First-principles data

DFT-HSE06 gives C on O's site in amorphous LaAlO3 (mean over sites) (remark: this method failed its lab check; a learned potential made the glass) an ε(2-/+) − E<sub>v</sub> of 3.62 eV and an E<sub>c</sub> − ε(2-/+) of 1.65 eV. DFT-r2SCAN gives GaInMg<sub>2</sub>La (space group I4mm, No. 107) a single-crystal elastic constant C11 of 96.5 GPa, a single-crystal elastic constant C12 of 34.4 GPa, a single-crystal elastic constant C13 of 33.4 GPa, a single-crystal elastic constant C33 of 99.3 GPa, a single-crystal elastic constant C44 of 49.2 GPa and a single-crystal elastic constant C66 of 42.9 GPa. r2SCAN+rVV10 gives Ag1 Ca1 Sc1 Te3 (space group P21/m) an energy above the hull (EAH) of 15 meV atom⁻¹, a cohesive energy (E<sub>coh</sub>) of 4.10 eV/atom, a ρ<sub>calc</sub> of 5.76 g/cc and a formation energy per atom including spin-orbit coupling of -1.240 eV/atom. DFT-HSE06 predicts that Ti<sub>5</sub>CsSe<sub>8</sub> (space group C2/m, No. 12) has a calculated smallest valence-to-conduction band separation at the same k-point of 0.81 eV. optPBE-vdW gives Ni<sub>2</sub>PtGe<sub>4</sub> (space group R-3m, No. 166) ((0001) biaxial strain, ε = -2.4%) an atomic volume of 15.6 Å³/atom. DFT-r2SCAN gives AgNaKPS<sub>4</sub> (space group I-4, No. 82) a V<sub>zz</sub> at the S nucleus of 19.1 ×10²¹ V/m², a quadrupole asymmetry parameter for sulfur of 0.22, a magnitude of the S quadrupole coupling constant of 32.1 MHz and a frequency of the uppermost S NQR line of 16.2 MHz. OFR2 gives the (100) surface of CaZnGa3 (space group I4mm) (8.3 Å film) a DOS near E<sub>F</sub> (about ±0.2 eV) of 0.448 states/eV per atom. DFT-r2SCAN gives Zr3Cu2In3 (space group P-62m) an ε<sub>2</sub>^inter(3 eV) of 12 and an ε<sub>2</sub>^inter(5 eV) of 11. r2SCAN+U gives manganese(II) sulfate (MnSO<sub>4</sub>) (space group Pmn2<sub>1</sub>, No. 31) a valence-band separation E<sub>v1</sub> − E<sub>v2</sub> within the VBM spin channel of 0.00 eV. DFT-r2SCAN gives Ag<sub>6</sub>BaSb<sub>2</sub> (space group P4/mmm, No. 123) an ε<sub>2</sub>^inter(3 eV) of 13 and an ε<sub>2</sub>^inter(5 eV) of 4.9. DFT-r2SCAN gives Ag<sub>5</sub>PTe<sub>2</sub>S<sub>4</sub> (space group Amm2, No. 38) an atomic volume of 23.1 Å³/atom. DFT-r2SCAN gives VBeCsS<sub>3</sub> (space group C2/m, No. 12) a heat of formation of -1.29 eV/atom.